First-principles data

formula, space group, system, theory, result
KTlTcBr6, P-31c, -, HSE06, calculated E_gap 2.2 eV
Mn2TiSe4, Cm, -, r²SCAN, average net Bader charge per Mn atom 1.16 e; average net Bader charge per Ti atom 1.72 e; average net Bader charge per Se atom -1.01 e
Li3Lu(BO3)2, P2_1/c, -, r²SCAN, ΔE(VB1–VB2) 0.00 eV
Ca2ZnSbN, P4/mmm, -, HSE06 + spin-orbit coupling, 300 K conductivity-to-relaxation-time ratio (undoped) 49 ×10¹⁸ per Ω m s; 600 K conductivity-to-relaxation-time ratio (undoped) 50 ×10¹⁸ per Ω m s; 900 K conductivity-to-relaxation-time ratio (undoped) 53 ×10¹⁸ per Ω m s
Y2MgNi3Ge4, P-4m2, -, r²SCAN, elastic stiffness constant C11 185 GPa; elastic stiffness constant C12 54.3 GPa; elastic stiffness constant C13 88.5 GPa; elastic stiffness constant C33 173 GPa; elastic stiffness constant C44 65.4 GPa; elastic stiffness constant C66 51.8 GPa
lutetium sulfide, Pnma, -, HSEsol, calculated minimum vertical band gap 1.354 eV
VWSi2C4, P3m1, -, PBEsol, min. optical phonon freq. at Γ (imag. as negative) 89.02 cm-1
Mg8Ir2In, C2/m, -, r²SCAN, EFG Vzz (In) -4.26 ×10²¹ V/m²; ηQ(In) 0.50; magnitude of the In quadrupole coupling constant 79.6 MHz; highest-frequency In NQR line 13.0 MHz
Na4PaHf3S8, R-3m, -, r²SCAN, N_6d(EF) of Pa in states/(eV·Pa atom) 0.30; N_5f(EF) of Pa in states/(eV·Pa atom) 1.11; N_5d(EF) of Hf in states/(eV·Hf atom) 0.82; N_3p(EF) of S in states/(eV·S atom) 0.067
AlPaBr6Cl2, Pm, -, r²SCAN, magnetic moment per atom 0.0 μB/atom
HZnOF, Pnma, +3% shear strain between [100] and [010], PET-OMat-S (machine-learned potential), min. optical phonon freq. at Γ (imag. as negative) 57.32 cm-1
Y3AuO6, P-1, T = 600 K, r²SCAN, lattice thermal conductivity 4.5 W/(m·K); phonon thermal conductivity of the isotopically pure crystal 4.5 W/(m·K); phonon thermal conductivity for a grain size of 100 nm 3.1 W/(m·K); phononic thermal diffusivity 1.6 mm²/s; constant-volume heat capacity 2.87 MJ/(m³ K); heat-capacity-weighted anharmonic phonon linewidth as a percentage of frequency 4.9